First-principles data

Within PET-OMat-S (machine-learned potential), GeSi2N4 [P21/m] is found to have a conventional cell volume (14 atoms) of 158.0 Å³.